Computed values

r2SCAN gives MoFe2Ni (P4/mmm) a total magnetic moment per atom of 0.55 μ_B/atom.